First-principles data

HfZr₂SnO₈ in P4̄2m / r2SCAN meta-GGA / unit cell volume (12 atoms): 134.1 Å³
iron arsenide (FeAs) in P6₃/mmc / r2SCAN meta-GGA / unit cell volume: 60.28 Å³ / number of formula units Z: 2
TaNbO₄ in Pmn2₁ / DFT (PBEsol) / unit cell volume: 140.4 Å³ / number of formula units Z: 2 / volume per atom: 11.70 Å³
Mo5Ge3 in I4/mcm / HSE06 hybrid DFT / unit cell volume (Z = 4): 474.0 Å³ / volume per atom: 14.81 Å³
Ca₃Al₂P₄ in Pnnm / r2SCAN meta-GGA / unit cell volume: 401.0 Å³ / number of atoms in the cell: 18
RuNi₂Al₃ in P3̄m1 / DFT (PBEsol) / unit cell volume (6 atoms): 73.56 Å³
In3GaBr4 in Cmcm / r2SCAN+rVV10 / unit cell volume: 982.1 Å³ / number of atoms in the cell: 32 / volume per atom: 30.69 Å³
PtPd₅As in P4/mmm / DFT (PBEsol) / unit cell volume (Z = 1): 107.2 Å³
Lu2MgAl4Te4S6 in P-3m1 / HSE06+D3 / unit cell volume (Z = 1): 429.1 Å³ / volume per atom: 25.24 Å³
AuCu₄Ni₂ in P1̄ / DFT (PBEsol) / unit cell volume: 83.06 Å³ / number of atoms in the cell: 7
Mg2PbHg4Se7 in R3m / DFT (PBEsol) / unit cell volume (hexagonal axes, Z = 3): 1234 Å³
CaLiYIn in F4̄3m / HSE06 hybrid DFT / unit cell volume (16 atoms): 434.4 Å³
Sn2Ge3C7 in P3m1 / DFT (PBEsol) / unit cell volume (12 atoms): 150.2 Å³ / volume per atom: 12.52 Å³
BeHgCdO₃ in Imm2 / SevenNet-0 (machine-learned potential) / unit cell volume (12 atoms): 157.2 Å³
YTaO4 in C2/m / r2SCAN+D3(BJ)-ATM / unit cell volume: 363.9 Å³ / number of formula units Z: 4 / volume per atom: 15.16 Å³
niobium arsenide (NbAs) in P6₃mc / PET-MAD-S 1.6 (machine-learned potential) (remark: doubtful: it relaxed to a cell whose proportions differ from the given one's by over 8%) / unit cell volume (4 atoms): 87.64 Å³ / volume per atom: 21.91 Å³
ScHf₂Ru₄Al in R3̄m / r2SCAN meta-GGA / unit cell volume (hexagonal axes): 379.2 Å³ / number of atoms in the cell: 24 / volume per atom: 15.80 Å³
titanium(III) oxychloride (TiOCl) in Pmmn / r2SCAN+rVV10 / unit cell volume: 101.2 Å³ / number of atoms in the cell: 6
1T-titanium diselenide / DFT (PBEsol) / unit cell volume: 62.25 Å³ / number of formula units Z: 1
ZnGa₂SiAs₄ in I4̄2m / r2SCAN meta-GGA / unit cell volume (16 atoms): 353.6 Å³
Hf₃NbN₄ in C2/c / DFT (PBEsol) / unit cell volume (Z = 4): 356.2 Å³
NbS₂Cl₂ in C2/m / PBE+D3(BJ) / unit cell volume (Z = 4): 420.9 Å³ / volume per atom: 21.05 Å³
RuSi in P63/mmc / DFT (PBE) / unit cell volume: 57.38 Å³ / number of formula units Z: 2
Y₂Pt₃PdCd₂ in P3m1 / r2SCAN+SOC / unit cell volume: 159.9 Å³ / number of formula units Z: 1
Hf₂Ge in I4/mcm / PET-MAD-S 1.6 (machine-learned potential) / unit cell volume: 229.3 Å³ / number of atoms in the cell: 12
In₄AlP₃SbAs in Cm / r2SCAN meta-GGA / unit cell volume: 535.7 Å³ / number of atoms in the cell: 20 / volume per atom: 26.78 Å³
GaAl₂F₉ in P4/mmm / DFT (PBEsol) (remark: doubtful) / unit cell volume (12 atoms): 147.5 Å³
NaInGe₂O₆ in C2/c / HSE06 hybrid DFT / unit cell volume (40 atoms): 508.4 Å³
face-centered cubic palladium / r2SCAN meta-GGA / unit cell volume: 59.95 Å³ / number of atoms in the cell: 4
Rb₂Zr₃OF₁₂ in R3̄m / r2SCAN meta-GGA / unit cell volume (hexagonal axes, 108 atoms): 1548 Å³
IrPS in Pmn2₁ / DFT (PBE) / unit cell volume: 94.93 Å³ / number of formula units Z: 2 / volume per atom: 15.82 Å³
Al2WO6 in Pnma / r2SCAN meta-GGA / unit cell volume: 356.4 Å³ / number of formula units Z: 4